Computed values

We ran r²SCAN on Zr4FeRh [I422] and found that its magnetisation is 0.22 T and its spin polarisation at Fermi level is -3 %.

We ran r²SCAN+U on MgMnF₆ [R3̄, No. 148] (remark: the magnetic order is undecided) and found that its magnetisation is 0.37 T and its lead of parallel spins over the best other order is 0.0 meV per magnetic atom.

We ran r²SCAN on Ti4MnCo5 [P4/mmm] and found that its magnetisation is 0.70 T and its spin polarisation at Fermi level is 64 %.

When Mg15Mn [P-6m2] is calculated with r²SCAN, the magnetisation is 0.13 T and the spin polarisation at Fermi level is -7 %.

When FeNiZn2 [P4/mmm] is calculated with r²SCAN, the magnetisation is 0.61 T and the spin polarisation at Fermi level is -28 %.

We ran r²SCAN+U on Ba₄Y₂Cu₆NiO₁₅ [Cm, No. 8] and found that its magnetisation is 0.007 T and its spin polarisation at Fermi level is -3 %.

When La₃FeAg [C2/m, No. 12] is calculated with r²SCAN, the magnetisation is 0.18 T and the spin polarisation at Fermi level is -4 %.

When CaEuV₂O₈ [I4̄m2, No. 119] is calculated with r²SCAN, the magnetisation is 0.35 T and the spin polarisation at Fermi level is 100 %.

We ran r²SCAN+U on Sr₅MnFe₄O₁₀ [Fmmm, No. 69] and found that its magnetisation is 0.17 T.

When Sr₂ZnOsO₆ [I4/m, No. 87] is calculated with r²SCAN, the magnetisation is 0.19 T and the spin polarisation at Fermi level is 100 %.

When Y₅Au [C2/m, No. 12] is calculated with r²SCAN, the magnetisation is 0.097 T and the spin polarisation at Fermi level is 26 %.

We ran r²SCAN on Cr2MnRu [P4mm] and found that its magnetisation is 0.67 T and its spin polarisation at Fermi level is 70 %.

We ran r²SCAN+rVV10 on K₂PuCl₆ [P1̄, No. 2] and found that its magnetisation is 0.18 T.

When Y8Pd2Zn [C2/m] is calculated with r²SCAN, the magnetisation is 0.017 T and the spin polarisation at Fermi level is -4 %.

We ran r²SCAN on Hf6Zn6N [Fd-3m] and found that its magnetisation is 0.072 T and its spin polarisation at Fermi level is 22 %.

When CeCdBi2 [I4/mmm] is calculated with r²SCAN+rVV10, the magnetisation is 0.12 T and the spin polarisation at Fermi level is 53 %.